Calculated properties

## ABW-type LiZnAsO4·H2O
r2SCAN results
magnetic moment: 0.00 μB/atom

## laitakarite (Bi4Se3)
r²SCAN+rVV10 results
magnetic moment: 0.00 μB/atom